DFT results

When antifluorite Li2O is calculated with r²SCAN+D3(BJ), the conventional cell volume (Z = 4) is 96.32 Å³.